[PBEsol] GaAuHf (F-43m): lowest optical-branch frequency at the BZ center (negative for an imaginary mode) = 157.0 cm⁻¹, direction-averaged CLTE at 300 K = 7.836 ppm/°C, overall Grueneisen parameter (T = 300 K) = 1.611, heat capacity at constant pressure (300 K) = 72.69 J/(mol K), 298.15 K entropy = 112.23 J/(mol K), optical anisotropy Δn (ne − no) = 0.000
[r2SCAN] ZrTi2N3 (I4/mmm): lowest optical-branch frequency at the BZ center (negative for an imaginary mode) = 187.9 cm⁻¹, direction-averaged CLTE at 300 K = 6.979 ppm/°C, overall Grueneisen parameter (T = 300 K) = 1.859, heat capacity at constant pressure (300 K) = 117.12 J/(mol K), 298.15 K entropy = 105.84 J/(mol K)
[PBEsol] Hf3MoC4 (Pm-3m): lowest optical-branch frequency at the BZ center (negative for an imaginary mode) = 154.5 cm⁻¹, direction-averaged CLTE at 300 K = 6.880 ppm/°C, overall Grueneisen parameter (T = 300 K) = 2.095, heat capacity at constant pressure (300 K) = 154.40 J/(mol K), 298.15 K entropy = 161.84 J/(mol K)
[PBEsol] Lu2C3N6 (C2/m): lowest optical-branch frequency at the BZ center (negative for an imaginary mode) = 81.97 cm⁻¹, orientationally averaged electronic relative permittivity εr,∞ = 4.798, direction-averaged CLTE at 300 K = 8.252 ppm/°C, overall Grueneisen parameter (T = 300 K) = 1.096, heat capacity at constant pressure (300 K) = 182.3 J/(mol K), 298.15 K entropy = 193.6 J/(mol K)